formula & space group & case & method & result \\
\hline
Cu16Cd8Sn7SiTe32 & I-42m & - & r2SCAN+rVV10, harmonic & zero-point energy by r2SCAN 22.0 meV per atom; vibrational entropy at 298 K by r2SCAN 2771 J/(mol K) \\
Cs8AuTl6In5 & R-3c & element: Au & r2SCAN+rVV10, harmonic & zero-point energy by r2SCAN 11.0 meV per atom; vibrational entropy at 298 K by r2SCAN 1194 J/(mol K); mean frequency of Au's vibrations by r2SCAN 35 cm⁻¹; mean force constant of Au by r2SCAN 16 N/m; root-mean-square displacement of Au along one axis at 0 K by r2SCAN 0.0538 Å; root-mean-square displacement of Au along one axis at 298 K by r2SCAN 0.221 Å \\